DFT results

1. SrAl₂(P₂O₇)₂ (space group P1̄), at T = 300 K: r²SCAN lattice thermal conductivity κ_L of an individual 100 nm crystallite along the a axis 4.4 W/mK, lattice thermal conductivity κ_L of an individual 100 nm crystallite along the b axis 3.8 W/mK, intragranular κ_lat along the c axis (grain size 100 nm) 2.6 W/mK
2. La₂CoSi₂ (space group C2/m): r²SCAN average volume per atom 22.7 A^3/atom
3. KLiCuI3 (space group P21/m): r2SCAN+rVV10 average QTAIM atomic volume of K 21.7 Å3, average QTAIM atomic volume of Li 4.2 Å3, average QTAIM atomic volume of Cu 15.1 Å3, average QTAIM atomic volume of I 48.3 Å3
4. Ca₂Pt₄Ga₃As (space group P4̄m2): r²SCAN main component V_zz of the EFG tensor at Ca 1.53 ×10²¹ V/m², η of the EFG at Ca 0.55, absolute value of the nuclear quadrupole coupling constant of calcium 1.51 MHz, highest Ca NQR frequency 0.313 MHz, main component V_zz of the EFG tensor at As -5.05 ×10²¹ V/m², η of the EFG at As 0.00
5. V₆PdSn (space group Pm3̄): r²SCAN (remark: The state that began with all its spins parallel has moments of quite other sizes, and lies 22 meV per spin above this order in r2SCAN, which is far less than in the model. So its spins don't follow the model, and none of these values can be relied on) mean atomic spin moment of vanadium including its induced spin density 1.47 μB
6. PdNiPtSi₂ (space group Pmc2₁), (100)-plane biaxial strain: +1.2%: PBEsol average volume per atom 13.2 A^3/atom
7. CaMgPd2Ge2 (space group P-3m1): r²SCAN absolute value of the nuclear quadrupole coupling constant of magnesium 5.43 MHz, highest Mg NQR frequency 1.63 MHz, main component V_zz of the EFG tensor at Pd 3.54 ×10²¹ V/m², η of the EFG at Pd 0.00, absolute value of the nuclear quadrupole coupling constant of palladium 56.4 MHz, highest Pd NQR frequency 16.9 MHz
8. Ba3Si2As4 (space group C2/c), electrons: r2SCAN + SOC (remark: The undoped crystal's own electrons and holes change the coefficient by 10 μV/K or more up to 10¹⁸ per cm³ at 900 K, and the second set's often at heavier doping and lower temperature too. Those values hang on the gap, and on giving electrons and holes the same relaxation time. r2SCAN usually makes a gap too narrow. HSE06 gives these bands a gap of 1.32 eV) Seebeck coefficient at 900 K and a carrier concentration of 1e+18 cm⁻³ -567 uV/K, Seebeck coefficient at 900 K and a carrier concentration of 1e+19 cm⁻³ -416 uV/K, Seebeck coefficient at 900 K and a carrier concentration of 1e+20 cm⁻³ -233 uV/K, Seebeck coefficient at 900 K and a carrier concentration of 1e+21 cm⁻³ -83 uV/K